Calculated properties

Within r²SCAN, SrAu4Bi [F-43m] is found to have an optical absorption per unit volume of a small spherical particle in water between 400 and 700 nm of 14 μm²/μm³ and an optical absorption per unit volume of a small spherical particle in water between 700 and 1350 nm of 3.5 μm²/μm³.

Within WC, tetragonal Ga4GeSb2Te [I-42m] (remark: doubtful: it includes the strain energy of another functional's geometry) is found to have a formation energy per atom of -0.13 eV atom⁻¹.

Within r2SCAN+rVV10, P4/nmm LaOF(100) on Pnma Bi2S3(100) is found to have a work of separation W_sep of 0.57 J m-2, a closest atomic contact across the interface of 2.34 Å and an interface dipole Δ of -1.54 eV.

Within r²SCAN, tetragonal VFe2Pd [P4/mmm] is found to have a (ρλ)_max (worst transport axis) of 12.6 ×10⁻¹⁶ Ω m² and a degree of transport spin polarisation of -44 %.

κ-Co3AlC was studied in r²SCAN, where its colour parameter L* equals 77, its CIELAB red-green coordinate a* equals 2, its b* (CIELAB color) equals 5 and its C* (CIELAB color) equals 6.

orthorhombic KBaAsO4 [Pnma] was studied in r²SCAN, where its E_above_hull equals 0.0 meV/atom, its cohesive energy equals 4.75 eV atom⁻¹ and its mass per unit volume equals 4.43 g/cc.

orthorhombic VF5 [Pnma] was studied in r2SCAN+rVV10, where its m*h,b equals 11 m₀ and its a-axis hole effective mass equals 14 m₀.

Within r2SCAN + SOC, tetragonal GdTeCl [P4/nmm] is found to have a mL(Gd) with spins along the c direction of 0.023 Bohr magnetons.